Calculated properties

Task: estimate the r2SCAN+rVV10 result for Cd3Mg2S5 (I-4m2).
Answer: A({001})/A_total from the Wulff construction 2.7 %